Simulation summary

Task: estimate the r2SCAN with spin-orbit coupling in second variation result for Fe2AlGe (space group Fm-3m).
Answer: r2SCAN orbital moment on the atom with the largest magnetic moment 0.036 μ_B